Computed values

orthorhombic InGa2AlP2As2 [Fmm2] / HSE06 / unit-cell volume (32 atoms): 730.7 Å³ / volume per atom: 22.83 Å³
cubic TiNbZn4 [F-43m] / r²SCAN / conventional cell volume (Z = 4): 352.3 Å³